DFT results

| Compound | Symmetry | Functional | Result |
|---|---|---|---|
| C15 TiCo2 | - | r2SCAN | unit cell volume (24 atoms) 299.0 Å³; volume per atom 12.46 Å³ |
| Hg1 Se2 Te2 Zn3 | P3m1 | PBE | unit cell volume 225.7 Å³; number of formula units Z 1 |
| Cr1 N4 V1 Zr2 | P63/mmc | r2SCAN | unit cell volume 168.5 Å³; number of atoms in the cell 16; volume per atom 10.53 Å³ |
| Sn3GeO8 | R-3 | PET-OMAD-S+D3(BJ) (machine-learned potential) | unit cell volume (hexagonal axes) 372.4 Å³; number of formula units Z 3 |
| La2GeCl2 | P-3m1 | r2SCAN | unit cell volume (5 atoms) 152.6 Å³; volume per atom 30.51 Å³ |
| Sn2PTeSe3 | C2 | PBEsol | unit cell volume (28 atoms) 763.2 Å³; volume per atom 27.26 Å³ |
| strontium zinc oxide | Cmcm | WC | unit cell volume (16 atoms) 218.6 Å³ |
| Cs2 K1 Mn1 O4 | Pmn21 | r2SCAN+U | unit cell volume (Z = 2) 338.4 Å³ |
| Cr2 Tl1 | I4/mmm | PBE | unit cell volume (Z = 2) 91.94 Å³ |
| Al1 Ge2 In1 | P4/mmm | PBEsol | unit cell volume 79.41 Å³; number of atoms in the cell 4; volume per atom 19.85 Å³ |
| In1 O6 Sc2 Ti1 | R3 | PBEsol | unit cell volume (hexagonal axes, 30 atoms) 349.0 Å³ |
| Ca1 I1 O6 Tl1 | P312 | r2SCAN | unit cell volume (Z = 1) 127.1 Å³ |